Calculated properties

Calculations on ferrous tungstate (No. 65) with r²SCAN+U yield a Fe-site Vzz of -3.83 ×10²¹ V/m², a (Vxx − Vyy)/Vzz at the Fe site of 0.96, a W-site Vzz of 14.1 ×10²¹ V/m² and a (Vxx − Vyy)/Vzz at the W site of 0.21. With r2SCAN, we obtain for ordered Ba₀.₂₅Sr₀.₇₅Zn (No. 123) (remark: metallic, and in good metals electrons carry most of the heat) a B/G of 1.49, a P-wave velocity VP of 3.34 km s⁻¹, a transverse sound velocity of 1.99 km s⁻¹, a Debye velocity of 2.20 km s⁻¹, a TD of 210 K and a κ_min of 0.42 W/m-K. With r2SCAN, we obtain for Sr2Rh (Fm-3m) a density ρ of 4.758 g cm⁻³, an average distance from each atom to its closest neighbor of 3.159 Å, a unit-cell edge length a of 7.296 Å and a mean distance between the rhodium site and the 8 closest atoms of 3.159 Å. Calculations on C₂₆H₃₂N₁₀NiS₂ (No. 2) with r²SCAN+rVV10 yield an energy above the convex hull of 226 meV/atom, a cohesive energy of 4.72 eV/atom and a density ρ of 1.44 g cm⁻³. With r2SCAN, we obtain for Zr₂Co₂Sn (No. 127) a shear modulus G of 72.4 GPa, an elastic modulus (E) of 183 GPa, a Poisson ratio of 0.27, a density ρ of 7.99 g cm⁻³, a B of 131 GPa and a universal anisotropy index (5G_V/GR + KV/KR − 6) of 0.20. With r²SCAN+rVV10, we obtain for Sr₄GeBr₄ (No. 12) a Ge-site Vzz of 2.16 ×10²¹ V/m², a (Vxx − Vyy)/Vzz at the Ge site of 0.77, a size of the Ge NMR quadrupolar coupling CQ of 10.3 MHz and a max. NQR freq. (Ge) of 1.62 MHz. With r²SCAN0, we obtain for BeZn3TeS3 (R3m) (Cm order with 50% unlike pairs) a median photon energy of the optical transitions of 7.888 eV. With r²SCAN with HSE06 band edges, we obtain for substitutional Sc on the Si site (ScSi) in sinoite (disilicon dinitride oxide) (remark: further charges may be stable) an emission linewidth at room temperature for electron capture by the 0 charge state of 0.74 eV. Calculations on HfPd₅Al₄ (No. 123) with r2SCAN yield a shear modulus G of 52.7 GPa, an elastic modulus (E) of 143 GPa, a Poisson ratio of 0.36, a density ρ of 9.11 g cm⁻³, a B of 167 GPa and a universal anisotropy index (5G_V/GR + KV/KR − 6) of 2.1. With r2SCAN, we obtain for LaMn4Ga8 (I4/mmm) an occupation n_4s per Ga atom of 1.1, an EF-referenced center of mass of the occupied Ga 4s partial DOS of -6.62 eV, an occupation n_4p per Ga atom of 2.2 and an EF-referenced center of mass of the occupied Ga 4p partial DOS of -3.79 eV. Calculations on a neutral N vacancy in Ti3PtN (R-3c) (N-rich) with r2SCAN yield a ΔEf of 4.76 eV. Calculations on YbBeH₄ (No. 15) with HSE06 yield a calculated Eg^dir of 1.29 eV, a calculated band gap with SOC of 0.77 eV and a calculated direct gap Eg,dir with spin-orbit coupling included of 0.89 eV. Calculations on PbPt₃O₆ (No. 65) with r2SCAN yield a density ρ of 11.80 g cm⁻³, an energy relative to competing phases of 64 meV/atom and a cohesive energy of 4.41 eV/atom. With r2SCAN, we obtain for Ba₂ZnIrO₆ (No. 225) a dE_g/dP of -5.2 meV/GPa, a calculated derivative of the band gap with respect to ln V of 0.72 eV, a calculated direct-gap volume deformation potential aV of 0.72 eV, a volume dependence of the magnetic moment, ∂ln m/∂ln V of 0.15 and a B of 140 GPa. Calculations on C₁₈H₂₄CdN₁₀O₆ (No. 2) with r²SCAN+rVV10 yield an energy above the convex hull of 298 meV/atom, a cohesive energy of 4.59 eV/atom and a density ρ of 1.81 g cm⁻³. Calculations on CaY₄Bi₅ (No. 87) with r2SCAN yield a calculated energy band gap of 0.00 eV. Calculations on the I4/mmm Bi₂O₂Se (112)/P4₂/m La₂Pd₂O₅ (100) heterojunction with r²SCAN+rVV10 with HSE06 band edges yield a valence band offset ΔEv (positive if lower in La₂Pd₂O₅) of 0.657 eV and a conduction band offset ΔEc (positive if lower in La₂Pd₂O₅) of -1.26 eV. With r²SCAN+U, we obtain for Cs₂TlFeO₄ (No. 82) a calculated energy band gap of 1.85 eV. With r²SCAN+rVV10, we obtain for metaarsenious acid (No. 33) a formation energy per atom of -1.20 eV/atom. With r2SCAN, we obtain for NaNpO(PO₄) (No. 15) a calculated Eg^dir of 1.36 eV and a calculated band gap with SOC of 1.21 eV. Calculations on a substitutional S impurity (As or P site) at the In₀.₅Al₀.₅As/InP(001) interface (incorporated dose: 1.43x10^14 at/cm2) with r2SCAN yield a relative energy (P site in bulk-like InP vs. main interface site) of 0.00 eV, an energy change on moving the dopant from the main interface site to the P site in the sixth atomic layer on the InP side of 0.00 eV, an energy on the P site in the fourth atomic layer of InP relative to the main interface site of 0.00 eV, a site energy when replacing phosphorus in the second atomic layer of InP, with the main interface site taken as zero of 0.00 eV, a site energy w.r.t. the main interface site (substituting for As, 1st In₀.₅Al₀.₅As atomic layer) of 0.02 eV and a relative energy (As site in bulk-like In₀.₅Al₀.₅As vs. main interface site) of 0.07 eV. With r²SCAN+rVV10, we obtain for P63/mmc Ti3Al(0001) on P-3m1 Ag2BaS2(0001) a minimum distance across the interface d_min of 2.44 Å and a dipole-induced potential shift at the interface of 0.73 eV. Calculations on Sc₂GaVO₆ (No. 146) with r²SCAN+U yield an elastic tensor component C11 of 307 GPa, an elastic tensor component C12 of 202 GPa, an elastic tensor component C13 of 127 GPa, an elastic tensor component C33 of 274 GPa, an elastic tensor component C44 of 37.3 GPa and an elastic tensor component C14 of 12.8 GPa. Calculations on the (213̄0) surface of Ag₅Al₆O₁₂ (No. 189) with r2SCAN yield a surface energy of 1.19 J/m^2.